DFT results

Task: estimate the r2SCAN meta-GGA result for silver magnesium tin selenide (Ag$_2$MgSnSe$_4$) in P-42m.
Answer: total magnetic moment per formula unit 0.00 μB

Q: What does r2SCAN meta-GGA give for intermetallic Ti$_3$VPt$_{12}$ in P4/mmm?
A: The magnetic moment per formula unit is 1.86 μB.

Task: estimate the r2SCAN+rVV10 result for CsAgUSe3 in Cmcm.
Answer: total magnetic moment per formula unit 2.00 μB

Q: What does HSEsol give for ZrPdZn$_{12}$Ba$_{12}$S$_{28}$ in I4/m?
A: The magnetic moment is 0.00 μB/formula unit.

Q: What does r2SCAN meta-GGA give for intermetallic LaAg in Cmcm?
A: The net magnetic moment is 0.17 μB/formula unit.

Task: estimate the r2SCAN meta-GGA result for intermetallic PaCu$_2$Sn in P6$_3$/mmc.
Answer: net moment per formula unit 0.00 μB

Task: estimate the r2SCAN+U result for MnGe$_2$F$_6$ in P2$_1$/c.
Answer: net magnetic moment 0.00 μB per formula unit

Task: estimate the DFT (PBE) result for Na$_4$ICl$_3$ in P6$_3$/mmc.
Answer: total magnetic moment 0.00 μB/formula unit